| Crystal | Symmetry | Theory | Remark | Result |
|---|---|---|---|---|
| Ge2AsP | I41md | PBEsol | - | volume of the unit cell (16 atoms) 298.4 Å³ |
| Au3Cu3Sn2 | Pm | PET-OMat-S (machine-learned potential) | - | unit cell volume 138.9 Å³; number of atoms in the cell 8 |
| Al$_{3}$In$_{5}$Ga$_{2}$As$_{4}$Sb$_{6}$ | Pm | PET-MAD-S 1.6 (machine-learned potential) | - | conventional cell volume 587.2 Å³; number of formula units Z 1 |
| RuPdO$_{4}$ | Cmmm | r2SCAN | - | unit cell volume 127.4 Å³; number of formula units Z 2 |
| Mg2Sc2MoWO8 | C2/m | HISS | not the ground state; doubtful: the cells may be in different spin or electronic states, so their differences needn't come from the stated change | unit cell volume (28 atoms) 327.1 Å³ |
| NiCu$_{3}$Al$_{4}$ | P4/mmm | optB86b-vdW | - | volume of the unit cell (Z = 1) 102.3 Å³ |
| IrPtBe2 | Fm-3m | PBE | - | unit cell volume 178.6 Å³; number of formula units Z 4 |
| AcCoO$_{3}$ | Imma | r²SCAN+U | - | unit cell volume 241.4 Å³; number of atoms in the cell 20; volume per atom 12.07 Å³ |
| Mg$_{3}$Te$_{2}$Se | Cmc2$_{1}$ | r²SCAN+rVV10 | - | unit cell volume 737.0 Å³; number of formula units Z 4; volume per atom 30.71 Å³ |
| CaAl$_{2}$Si$_{2}$O$_{7}$(OH)$_{2}$·H$_{2}$O | Cmcm | r2SCAN | - | unit-cell volume (76 atoms) 674.9 Å³; volume per atom 8.880 Å³ |
| ZrVTa$_{2}$Ti$_{2}$C$_{6}$ | P3m1 | PET-OMAD-S (machine-learned potential) | - | cell volume V (12 atoms) 125.9 Å³; volume per atom 10.49 Å³ |
| KNaTa$_{2}$Si$_{4}$O$_{14}$ | Pc | r2SCAN | - | unit cell volume 605.9 Å³; number of atoms in the cell 44 |
| BiCdO$_{2}$Cl | P2$_{1}$/m | r2SCAN | - | unit cell volume 190.1 Å³; number of atoms in the cell 10 |
| BaIrZn$_{2}$ | Cmcm | r2SCAN | - | volume of the conventional unit cell 368.6 Å³; number of formula units Z 4 |
| MgSnO3 | Pm-3m | PBEsol | - | volume of the conventional unit cell (Z = 1) 63.70 Å³ |
| RbPbF$_{3}$ | Pmmn | r2SCAN | - | volume of the conventional unit cell 222.2 Å³; number of atoms in the cell 10; volume per atom 22.22 Å³ |
| Hf$_{5}$SnSi$_{2}$ | I4/mcm | PBEsol | - | unit cell volume 607.2 Å³; number of atoms in the cell 32; volume per atom 18.98 Å³ |
| Pd4AgBi | C2/m | r2SCAN | - | cell volume V 201.8 Å³; number of formula units Z 2; volume per atom 16.82 Å³ |
| PdAu | R-3m | PET-OMAD-S (machine-learned potential) | - | conventional cell volume (hexagonal axes) 94.16 Å³; number of atoms in the cell 6; volume per atom 15.69 Å³ |
| Sc7Tl3 | Cmmm | r2SCAN | - | unit cell volume 464.8 Å³; number of formula units Z 2 |
| LiAsSe2 | R-3m | r²SCAN+rVV10 | - | conventional cell volume (hexagonal axes, 12 atoms) 242.3 Å³ |
| chalcopyrite ZnGeP$_{2}$ | I$\bar{4}$2d | LAK | - | unit cell volume (Z = 4) 331.5 Å³ |
| Zr4Al3C6 | P63/mmc | PBEsol | - | unit-cell volume 315.7 Å³; number of formula units Z 2; volume per atom 12.14 Å³ |
| Cu15Se8 | P21 | r2SCAN | - | volume of the unit cell (46 atoms) 775.6 Å³ |
| NbSb2 | C2/m | MACE-MPA-0 (machine-learned potential) | - | unit cell volume 272.5 Å³; number of formula units Z 4; volume per atom 22.71 Å³ |
| ZnPb2SnO5 | P3m1 | rev-vdW-DF2 | - | volume of the unit cell (Z = 1) 144.4 Å³ |
| LiLaO$_{2}$ | P2$_{1}$/c | r2SCAN | - | unit-cell volume 209.4 Å³; number of formula units Z 4 |
| WCu | Pm$\bar{3}$m | PBEsol | - | unit cell volume (2 atoms) 27.03 Å³ |
| Hf1 O6 Sn1 Zr1 | #156 | PBEsol | - | cell volume V (9 atoms) 97.26 Å³ |
| skutterudite Sn$_{3}$Ir$_{2}$S$_{3}$ | - | r2SCAN | - | conventional cell volume (hexagonal axes) 2014 Å³; number of formula units Z 12 |
| AgCu4S4 | P-3m1 | PET-OMat-S (machine-learned potential) | - | cell volume (Z = 1) 154.6 Å³ |
| HfCl$_{4}$ | P2/c | optB88-vdW | - | unit cell volume (10 atoms) 266.5 Å³ |